Computed values

G0W0 from r2SCAN predicts that Ni2Si3 in P63/mmc has a lifetime of electrons at 2 eV by G0W0 of 15.3 fs, an inelastic mean free path of electrons at 2 eV by G0W0 of 10.0 nm, an inelastic mean free path of electrons at 5 eV by G0W0 of 2.79 nm, a lifetime of holes at 2 eV by G0W0 of 13.2 fs and an inelastic mean free path of holes at 2 eV by G0W0 of 3.0 nm.